Simulation summary

## GaN5Sc4 in #12
PET-OMat-S (machine-learned potential) results
remark: without LO-TO splitting
highest-frequency Γ mode without LO–TO splitting: 603 cm^-1